We ran r2SCAN on monoclinic NaSr2ReO6 (P21/c, no. 14) and found that its magnetic moment is 0.0 Bohr magnetons per atom.
We ran PBE on hexagonal ScNiP (P63/mmc, no. 194) and found that its magnetic moment is 0.0 Bohr magnetons per atom.
We ran r2SCAN on Hf5Si3 (P63/mcm) and found that its magnetic moment is 0.0 Bohr magnetons per atom.
We ran r2SCAN+rVV10 on Ti2N2ClF (P21/m) and found that its magnetic moment is 0.0 Bohr magnetons per atom.
When hexagonal InAl2P3 (P61, no. 169) is calculated with HSE06, the magnetic moment is 0.0 Bohr magnetons per atom.
When orthorhombic calcium metatantalate (Pmc21, no. 26) is calculated with PBEsol, the magnetic moment is 0.0 Bohr magnetons per atom.
When monoclinic lutetium(III) selenide (P21/m, no. 11) is calculated with PBEsol, the magnetic moment is 0.0 Bohr magnetons per atom.
We ran r2SCAN on orthorhombic BaPtCd2 (Cmcm, no. 63) and found that its magnetic moment is 0.0 Bohr magnetons per atom.
We ran rev-vdW-DF2 on Sc2PCl2 (P-3m1) and found that its magnetic moment is 0.0 Bohr magnetons per atom.
When rhombohedral HgHfF6 (R-3, no. 148) is calculated with r2SCAN, the magnetic moment is 0.0 Bohr magnetons per atom.
We ran r2SCAN+rVV10 on rhombohedral TlSnBr3 (R3, no. 146) and found that its magnetic moment is 0.0 Bohr magnetons per atom.
We ran r2SCAN+rVV10 on tetragonal CaMgBiSb (P4/nmm, no. 129) and found that its magnetic moment is 0.0 Bohr magnetons per atom.
We ran PBEsol on rhombohedral ThSc3PbBi3 (R3m, no. 160) and found that its magnetic moment is 0.0 Bohr magnetons per atom.
We ran r2SCAN on hexagonal thorium monosulfide (P63/mmc, no. 194) and found that its magnetic moment is 0.0 Bohr magnetons per atom.
When cubic calcium hexafluorozirconate is calculated with r2SCAN, the magnetic moment is 0.0 Bohr magnetons per atom.
When trigonal La2U2O9 (P-3m1, no. 164) is calculated with r2SCAN, the magnetic moment is 0.0 Bohr magnetons per atom.
We ran r2SCAN on orthorhombic Mn4P2Se (Pmmn, no. 59) and found that its magnetic moment is 0.0 Bohr magnetons per atom.
When AlSeCl (Pnma) is calculated with r2SCAN+rVV10, the magnetic moment is 0.0 Bohr magnetons per atom.
When rhombohedral KTiSe2 (R3m, no. 160) is calculated with LDA, the magnetic moment is 0.2 Bohr magnetons per atom.
When orthorhombic NaSrSb (Pnma, no. 62) is calculated with HSE06+D3, the magnetic moment is 0.0 Bohr magnetons per atom.
When orthorhombic CoPdPt2Ni4 (Pmmm, no. 47) is calculated with TPSS, the magnetic moment is 0.7 Bohr magnetons per atom.
When orthorhombic hafnium monosilicide (Cmcm, no. 63) is calculated with r2SCAN, the magnetic moment is 0.0 Bohr magnetons per atom.
When Li8GeO6 (P63cm) is calculated with r2SCAN, the magnetic moment is 0.0 Bohr magnetons per atom.
When HoTaO4 (C2/c) is calculated with HSE06 (remark: 4f moments left out), the magnetic moment is 0.0 Bohr magnetons per atom.
When tetragonal Ra4CrSe5 (P4/nmm, no. 129) is calculated with r2SCAN+rVV10 (remark: the magnetic order is undecided), the magnetic moment is 0.4 Bohr magnetons per atom.
When orthorhombic LaCuSnS3 (Cmcm, no. 63) is calculated with PBEsol, the magnetic moment is 0.0 Bohr magnetons per atom.
We ran HSE06 on rhombohedral KLiBi2Te4 (R-3m, no. 166) and found that its magnetic moment is 0.0 Bohr magnetons per atom.
When trigonal potassium aluminum tungstate (P-3m1, no. 164) is calculated with PBE, the magnetic moment is 0.0 Bohr magnetons per atom.
When orthorhombic Ta2CoC2 (Immm, no. 71) is calculated with r2SCAN, the magnetic moment is 0.1 Bohr magnetons per atom.
We ran r2SCAN on orthorhombic LaRuIr2Si2 (Cmmm, no. 65) and found that its magnetic moment is 0.0 Bohr magnetons per atom.
We ran r2SCAN on Cs2BiH (Pnma) and found that its magnetic moment is 0.0 Bohr magnetons per atom.
We ran HSE06+D3 on trigonal CaMg2Bi2 (P-3m1, no. 164) and found that its magnetic moment is 0.0 Bohr magnetons per atom.